Simulation summary

r2SCAN+rVV10 with HSE06 band edges predicts that the selenium vacancy ($\mathrm{V_{Se}}$) in ordered Mg$_{0.5}$Hg$_{0.5}$Se (P$\bar{4}$m2) (at the allowed chemical potentials that minimize its formation energy) has a formation energy with Fermi level at valence band top (charge +2) of 0.15 eV, a formation energy with Fermi level at valence band top (charge 0) of 1.81 eV, a formation energy with Fermi level at valence band top (charge -1) of 3.56 eV and a formation energy with Fermi level at valence band top (charge -2) of 5.03 eV.